First-principles data

| Crystal | Symmetry | Functional | Computed E_gap with SO coupling [eV] | Crystallographic density Dx [g/cm3] | Decomposition energy (negative if stable) [meV per atom] |
|---|---|---|---|---|---|
| HgCd7In16Br32 | C2/m | HSEsol | 2.37 | 4.98 | 34 |